First-principles data

crystal; symmetry; theory; remark; magnetic moment per formula unit [μB]
zinc fluoride (ZnF₂); P3₁21, No. 152; GGA-PBE; -; 0.00
chromium dioxide (CrO₂); Pnma, No. 62; r²SCAN; -; 2.00
Al₂EuPt₂; I4/mmm, No. 139; r²SCAN; -; 0.00
S₂Te₂TiW; P-6m2, No. 187; PBE+D3(BJ); -; 0.24
CsF₆HgMnRb; F-43m, No. 216; GGA-PBE; another spin order may be lower; 3.0
In₄Se₃Te₂; C2/m, No. 12; r2SCAN+rVV10; -; 0.00
CaCuN; Pnma, No. 62; r²SCAN; -; 0.00
CaMnTe₂; C2/m, No. 12; DFT-LDA; -; 0.00
Hg4TeS3; Pmn21; r2SCAN+rVV10; -; 0.00
AlClSe; P2₁/c, No. 14; r2SCAN+rVV10; -; 0.00
IrMg₄Mn; I422, No. 97; GGA-PBEsol; another spin order may be lower; 3.98
RuCo3Ni3Zn; Fmm2; r²SCAN; another spin order may be lower; 8.04
CuEuGa₂; Cmcm, No. 63; HSE; other calculations of this phase find no net moment; 7.10
K2InBi; I41cd; r²SCAN; -; 0.00
HfO₂₇V₁₀; P1, No. 1; HSE; -; 0.00
HfSnO4; P21212; HSE; -; 0.00
N₃NbTh; R3m, No. 160; r²SCAN; -; 0.00
Cd₂CuO₈V₂; P-1, No. 2; r2SCAN+U; -; 0.00
Br₄Nb₃Se₈; C2/m, No. 12; r2SCAN+rVV10; -; 0.00
La4Si2Sb; I-42d; r²SCAN; -; 0.00
CaGaPd; Pnma, No. 62; r²SCAN; -; 0.00
Na2Zn11Mo12O48; P1; HSE; -; 0.00
B2 ScIr; Pm-3m; rev-vdW-DF2; -; 0.00
NH4FeCl3; P1; r2SCAN+U+rVV10; -; 0.00